{"compound": "BiGeS4", "space_group": "P-3", "method": "r2SCAN+rVV10", "average volume per atom [Å³/atom]": 23.4}
{"compound": "Pb2Mg2SSe3", "space_group": "P3m1", "method": "DFT-PBEsol", "average volume per atom [Å³/atom]": 30.6}